F4MnSn(001) surface (space group P-1, no. 2), outermost layer Sn, subsurface 2 F, from the bulk band edges by HSE06 -> E_vac − E_CBM 1.99 eV
Al3As4In2P (space group I-4m2, no. 119) by PET-MAD-S 1.6 (machine-learned potential) -> softest optical mode frequency at q = 0 (negative if unstable) 50.14 1/cm
MnWO4 (space group P2/c), (010) surface by r2SCAN+rVV10 -> CBM depth below vacuum (semi-local functional) 3.58 eV, surface semilocal ionization energy 5.37 eV
rubidium hexafluoroplatinate(IV) (space group P-3m1, no. 164) by r²SCAN -> ab-plane effective electron mass 3.8 m_e
Co2LaO8Sr3 (space group Cm, no. 8) by r2SCAN+U -> calculated energy band gap 0.79 eV
HfS6TiZr (space group P312, no. 149) by BEEF-vdW -> calculated energy band gap 0.78 eV
Au4Sr3 (space group Immm, no. 71) by r²SCAN -> width of the photon-energy range with hyperbolic dispersion 0.00 eV, average interband ε₂ between 800 and 2500 nm 15
K2SnCl4·H2O(001) surface (space group Pnma, no. 62), outermost layer 2 Cl, subsurface 2 K, from the bulk band edges by HSE06 -> valence band maximum below the vacuum level 6.49 eV
BiCaO3 (space group R3, no. 146) by r2SCAN+SOC (remark: The undoped crystal's own electrons and holes change the coefficient by 10 μV/K or more up to 10¹⁹ per cm³ at 900 K, and the second set's often at heavier doping and lower temperature too. Those values hang on the gap, and on giving electrons and holes the same relaxation time. r2SCAN usually makes a gap too narrow. HSE06 gives these bands a gap of 1.66 eV) -> a-axis Seebeck coefficient αa (undoped, T = 600 K) -582 μV K⁻¹, a-axis Seebeck coefficient αa (undoped, T = 900 K) -429 μV K⁻¹, intrinsic Scc(600 K) -181 μV K⁻¹, intrinsic Scc(900 K) -123 μV K⁻¹
a-Nb2O5, Hf_Nb, mean over sites by r²SCAN (remark: the same calculation in HSE06 failed its lab check; a learned potential made the glass) -> E(0/−) - E_VBM 0.43 eV, E(−/2−) - E_VBM 3.22 eV
In2SeTe2 (space group Cc, no. 9), Te_In, site 4a at 0.05 0.26 0.51 by r2SCAN+rVV10 with HSE06 band edges -> emission bandwidth at room temperature for electron capture by a center of charge 0 0.34 eV
Al2FeMgRh4 (space group P4/mmm, no. 123) by r²SCAN -> spontaneous magnetization 0.48 T, spin polarization at the Fermi level -4 %